Calculated properties

Calculations on magnesium chloride (MgCl₂) (R3̄m) with r²SCAN+rVV10 yield an energy per unit area required to peel a layer from the bulk of 11.2 meV/Å², an exfoliation energy per atom of 42 meV per atom, a monolayer IP of 8.64 eV, an electron affinity of an isolated layer of 1.62 eV and a layer height h from lowest to highest nucleus of 2.74 Å.
Calculations on CrS₃Si (R3̄) with r²SCAN+rVV10 yield an energy per unit area required to peel a layer from the bulk of 19.4 meV/Å², an exfoliation energy per atom of 58 meV per atom, a monolayer IP of 6.32 eV and an electron affinity of an isolated layer of 4.47 eV.
With r²SCAN+rVV10, we obtain for AsAuSe (P2₁/c) an energy per unit area required to peel a layer from the bulk of 25.3 meV/Å², an exfoliation energy per atom of 147 meV per atom and a monolayer IP of 5.18 eV.
With r²SCAN+rVV10, we obtain for copper(II) perrhenate (CuRe₂O₈) (P1̄) an energy per unit area required to peel a layer from the bulk of 21.1 meV/Å², an exfoliation energy per atom of 46 meV per atom and a monolayer IP of 8.05 eV.
Calculations on Ba₄CuPd (P2/m) with r²SCAN+rVV10 yield an energy per unit area required to peel a layer from the bulk of 31.8 meV/Å², an exfoliation energy per atom of 196 meV per atom, a monolayer density of states at the Fermi level of 0.89 per eV per atom, a monolayer work function of 2.47 eV and a layer height h from lowest to highest nucleus of 3.33 Å.
Calculations on BrCl₄GaMn (C2/m) with r²SCAN+U+rVV10 yield an energy per unit area required to peel a layer from the bulk of 10.2 meV/Å², an exfoliation energy per atom of 48 meV per atom, a monolayer IP of 7.24 eV and an electron affinity of an isolated layer of 3.45 eV.
Calculations on antimony triiodide (SbI₃) (R3̄) with r²SCAN+rVV10 yield an energy per unit area required to peel a layer from the bulk of 12.7 meV/Å², an exfoliation energy per atom of 76 meV per atom and a monolayer IP of 6.30 eV.
Calculations on rhombohedral antimony with r²SCAN+rVV10 yield an energy per unit area required to peel a layer from the bulk of 23.2 meV/Å² and an E_exf (no vdW term) of 8.9 meV/Å².
Calculations on AsSeBr (P21/m) with r²SCAN+rVV10 yield an energy per unit area required to peel a layer from the bulk of 15.5 meV/Å², an exfoliation energy per atom of 65 meV per atom, an interlayer binding energy for an energetically more favourable stacking of 15.8 meV/Å² and a monolayer IP of 6.11 eV.
Calculations on IrSe₆Ti₂ (C2/m) with r²SCAN+rVV10 yield an energy per unit area required to peel a layer from the bulk of 21.2 meV/Å², an exfoliation energy per atom of 73 meV per atom, an interlayer binding energy for an energetically more favourable stacking of 21.6 meV/Å², a monolayer density of states at the Fermi level of 0.26 per eV per atom and a monolayer work function of 5.50 eV.
Calculations on As₂BaBi₂ (R3̄m) with r²SCAN+rVV10 yield an energy per unit area required to peel a layer from the bulk of 47.7 meV/Å², an exfoliation energy per atom of 179 meV per atom, a monolayer density of states at the Fermi level of 0.77 per eV per atom, a monolayer work function of 4.03 eV and a layer height h from lowest to highest nucleus of 6.24 Å.
With r²SCAN+rVV10, we obtain for FInTe (P2₁/m) an energy per unit area required to peel a layer from the bulk of 16.8 meV/Å², an exfoliation energy per atom of 68 meV per atom, a monolayer IP of 5.52 eV and an electron affinity of an isolated layer of 3.66 eV.